## TlSi₂P₃ in P4̄m2
r2SCAN+rVV10 results
volume of the conventional unit cell: 124.6 Å³
number of formula units Z: 1